Computed values

Within r2SCAN+rVV10, Rb3Ho2BiS6 (C2/m) is found to have an electron band mass of 0.67 mₑ. NbI₃ (niobium iodide) (Pmmn) was studied in r2SCAN+rVV10, where its ΔEf equals -0.61 eV/atom. Within DFT-r2SCAN, MnScAlS₄ (manganese scandium aluminum sulfide) (Imma) is found to have a net spin moment of 0.00 μB per atom. Within DFT-r2SCAN, zinc on the lithium site in Li₃TaO₄ (lithium tantalum oxide) (I-43m) (1 in 12) is found to have a total spin moment per cell of 1 μ_B and a maximum spin magnetic moment on a single atom of 0.411 μ_B. MgMn(OH)₂Cl₂ (P3m1) was studied in r2SCAN+U+rVV10, where its net spin moment equals 0.00 μB per atom. the Mn-Fe-Co compound MnFe₂Co₃ (P4/mmm) was studied in DFT-r2SCAN, where its Mn-site Vzz equals 0.22 ×10²¹ V/m², its electric field gradient asymmetry η at the manganese nucleus equals 0.00, its abs(CQ) for Mn equals 1.74 MHz, its highest zero-field quadrupole resonance frequency of the Mn nuclei equals 0.523 MHz, its Fe-site Vzz equals -0.12 ×10²¹ V/m² and its electric field gradient asymmetry η at the iron nucleus equals 0.00. Within DFT-r2SCAN, NiAu2Zn (P4/mmm) is found to have a ΔEf of -0.12 eV/atom. The (21-31) surface of LaNi2Rh3 (P6/mmm) (no spin) was studied in DFT-r2SCAN, where its E_surf equals 2.01 J/m2. Within DFT-HSE06, the Ru-Co-Ir compound Ru₄CoIr₇ (C2) is found to have a density of states within about 0.4 eV of the Fermi energy of 0.689 states/eV per atom. Within PBEsol+DMFT, Ba₄CuAgSb₂O₈ (I4/mmm) is found to have a calculated VBM–CBM gap of 0.00 eV. Within DFT-r2SCAN, AgAlCr₄S₈ (silver aluminum chromium sulfide) (F-43m) is found to have a volume scaling exponent of the magnetic moment of 0.40 and a bulk modulus (K) of 92.4 GPa. YZrPSe (R3m) was studied in DFT-r2SCAN, where its CIELAB lightness equals 65, its CIELAB a* equals 10, its CIELAB b* equals 10 and its chroma C* equals 14. SrTaNiAs₂ (strontium tantalum nickel arsenide) (I-4m2) was studied in DFT-r2SCAN, where its C33 equals 103.8 GPa, its C44 equals 17.98 GPa, its ν_VRH equals 0.346, its longitudinal wave velocity of the polycrystalline aggregate equals 3.875 km/s, its shear sound speed (polycrystalline) equals 1.878 km/s and its elastic Debye temperature θD equals 228.8 K. Within r2SCAN+U+rVV10 shifted to the HSE06 gap, CsYCoBr₆ (cesium yttrium cobalt bromide) (C2) is found to have an E_onset (direct absorption, α = 1/μm) of 4.16 eV, a calculated blueshift of the absorption onset from the bandgap of 0.23 eV, an E_onset (direct absorption, α = 10/μm) of 4.83 eV, a direct optical absorption coefficient α at λ = 589 nm of 0.00 per μm and a photovoltaic efficiency limit of a 0.5 μm film from direct optical transitions of 0.0 %. Within HISS, a two-dimensional crystal of CaSn₂S₅ (calcium tin sulfide) (Pmmn) (2 layers) is found to have an electron band mass of 0.29 mₑ. Within DFT-r2SCAN, beta-HfNi3 (P63/mmc) is found to have a N(EF) including spin-orbit coupling of 0.23 per eV per atom and an atomisation energy per atom including spin-orbit effects of 5.44 eV/atom. CH₆MnN₁₀ (P2₁/c) was studied in r2SCAN + spin-orbit coupling, where its magnetocrystalline anisotropy coefficient equals 0.025 MJ/m³ and its MAE equals 0.030 meV per magnetic atom. C₁₃H₁₉Cl₂NO (P-1) was studied in r2SCAN+rVV10, where its E_hull equals 141 meV/atom, its energy of cohesion equals 4.52 eV/atom and its ρ equals 1.37 g/cm^3. Rb₂CuNi₃F₁₂ (rubidium copper nickel fluoride) (R-3m) was studied in r2SCAN+U, where its volume per atom equals 14.2 Å³ per atom. Within DFT-r2SCAN, Zn₂GaV₃O₁₁ (zinc gallium vanadium oxide) (P-1) is found to have an electron DOS mass mde of 7.9 mₑ, a Nc at 300 K of 5.5e+20 per cm³, a splitting between the lowest and second-lowest conduction bands of 0.00 eV, a hole effective mass mh* of 10 mₑ, a hole DOS effective mass of 12 mₑ and a valence band effective density of states Nv at 300 K of 1.1e+21 per cm³. Tl3Cd8In2Te5F11 (P-4m2) was studied in r2SCAN+rVV10, where its net spin moment equals 0.00 μB per atom. Within DFT-r2SCAN, the Hf-Zr-Zn-Bi compound Hf₃Zr₃ZnBi₂ (P-62m) is found to have a N(EF) including spin-orbit coupling of 0.47 per eV per atom. Within DFT-r2SCAN, the (110) surface of TaRhSn (F-43m) (ending in TaRhSn over TaRhSn, from the bulk band edges) is found to have an E_vac − E_CBM of 3.76 eV. the Sc-Pd-Ga compound Sc₃Pd₂Ga₄ (C2/m) was studied in DFT-r2SCAN (remark: metallic, and in good metals electrons carry most of the heat), where its bulk modulus divided by modulus of rigidity equals 1.88, its longitudinal wave velocity equals 5.26 km/s, its sound velocity vT (shear mode) equals 2.93 km/s, its average sound speed v_avg equals 3.27 km/s, its Debye temperature θD equals 376 K and its minimum phonon thermal conductivity equals 0.92 W/(m K). Ni2Ir (I4/mmm) was studied in DFT-r2SCAN, where its ρλ along the worst axis equals 10.2 ×10⁻¹⁶ Ω m² and its current spin polarisation P equals 5 %. The (0001) face of ThNb₃O₆ (thorium niobium oxide) (P6₃22) was studied in DFT-r2SCAN, where its electron work function equals 2.86 eV. the Co-Pd-Cu compound CoPd₆Cu (P4/mmm) was studied in DFT-r2SCAN, where its volume-normalized absorption cross section of a small nanosphere in water (400–700 nm) equals 15 μm²/μm³ and its volume-normalized absorption cross section of a small nanosphere in water (700–1350 nm) equals 3.2 μm²/μm³. Within sX-LDA, AlBNAs (Amm2) is found to have a calculated VBM–CBM gap of 1.92 eV. Within DFT-r2SCAN, Ce₂YSc₃P₆ (cerium yttrium scandium phosphide) (C2/m) is found to have a minimum Sc–P interatomic distance of 2.71 Å, a minimum Y–P interatomic distance of 2.84 Å and a minimum Ce–P interatomic distance of 2.87 Å. BaYSb (barium yttrium antimonide) (P4/nmm) was studied in DFT-r2SCAN, where its ΔEf equals -0.98 eV/atom. Sr₄Ce₄O₁₁(O₂) (Pm) was studied in r2SCANh, where its volume per atom equals 15.4 Å³ per atom. CsTl₂CrCl₆ (cesium thallium chromium chloride) (P2₁/c) was studied in r2SCAN+U+rVV10, where its minimum Cr–Cl interatomic distance equals 2.36 Å, its minimum Tl–Cl interatomic distance equals 3.05 Å and its minimum Cs–Cl interatomic distance equals 3.37 Å.